First-principles data

Ru₆TiScB (space group No. 131) was studied in SevenNet-0 (machine-learned potential), where its unit cell volume (18 atoms) equals 258.3 Å³ and its volume per atom equals 14.35 Å³.
Within r²SCAN+rVV10, Ga₄HgSb₄Te (space group No. 8) is found to have a unit cell volume (20 atoms) of 591.6 Å³.
Within HSE, LaIn2O4 (space group Cmcm) is found to have a unit cell volume of 399.5 Å³ and a number of atoms in the cell of 28.
Within GGA-PBEsol, Al₂TiLaO₆ (space group No. 123) is found to have a unit cell volume (10 atoms) of 99.95 Å³.
CuNiBa₆ (space group No. 163) was studied in BEEF-vdW, where its unit cell volume equals 807.0 Å³, its number of atoms in the cell equals 16 and its volume per atom equals 50.44 Å³.
Within SevenNet-0 (machine-learned potential), ZnMgCl₄ (space group No. 65) is found to have a unit cell volume of 268.3 Å³, a number of formula units Z of 2 and a volume per atom of 22.36 Å³.
Mn₅Sc (space group No. 38) was studied in r²SCAN, where its unit cell volume equals 198.5 Å³ and its number of formula units Z equals 2.
Within GGA-PBE, PdFe (space group No. 166) is found to have a unit cell volume (hexagonal axes) of 83.97 Å³ and a number of formula units Z of 3.
Co₃TaTi₄ (space group No. 123) was studied in HSE, where its unit cell volume equals 111.6 Å³ and its number of formula units Z equals 1.
Within r²SCANh, TaBaLiSe₄ (space group No. 82) is found to have a unit cell volume (14 atoms) of 429.2 Å³.
CaTl₂GeS₄ (space group No. 121) was studied in LDA, where its unit cell volume equals 376.1 Å³ and its number of atoms in the cell equals 16.
In₂PtPd (space group No. 225) was studied in HSE12s, where its unit cell volume equals 279.5 Å³ and its number of formula units Z equals 4.